First-principles data

According to rVV10, a nanosheet of tetragonal FeS (5 layers thick) (remark: doubtful) has a cleaving energy of 0.5 J m⁻². According to r²SCAN+rVV10, Rb2AgNbS4 (space group Fddd) has a ρ of 3.59 g/cm^3, an energy relative to competing phases of -10 meV atom⁻¹ and a crystal binding energy relative to isolated atoms of 4.18 eV/atom. According to r²SCAN0, B$_{2}$F$_{7}$Tl (space group R$\bar{3}$m) has a calculated direct band gap of 8.80 eV, a calculated fundamental gap including spin–orbit effects of 8.32 eV, a ρ of 3.90 g/cm^3 and an energy relative to competing phases of 29 meV atom⁻¹. At the r²SCAN+rVV10 level, Cu$_{2}$LaSe$_{4}$Tl$_{3}$ (space group C2/m) shows a ρ of 7.36 g/cm^3, an energy relative to competing phases of 39 meV atom⁻¹ and a crystal binding energy relative to isolated atoms of 3.84 eV/atom. At the PET-OMAD-S (machine-learned potential) level, Zn2SeTe (space group R3m) (remark: without LO-TO splitting) shows a highest phonon wavenumber at q = 0 (without LO–TO splitting) of 211 cm-1. At the GGA-PBEsol level, A15 GaMo$_{3}$ (space group Pm$\bar{3}$n) shows a ν$_{H}$ of 0.282, a longitudinal sound velocity v$_{l}$ (polycrystalline) of 6.475 km/s, a speed of sound (shear waves, polycrystal) of 3.570 km/s and an elastic-constant Debye temperature T$_{D}$ of 482.0 K. At the GGA-PBE level, Hf2Ge (space group I4/mcm) (-1.2% biaxial strain in the (001) plane) shows an elastic strain energy of 5.263 meV atom⁻¹ and a mean in-plane stress σ$_{∥}$ (positive = tensile) of -3.590 GPa. According to GGA-PBEsol, GaGeLi (space group P6$_{3}$mc) (remark: doubtful) has an electronic density of states near the Fermi level (within about 0.2 eV) of 0.079 states/eV per atom.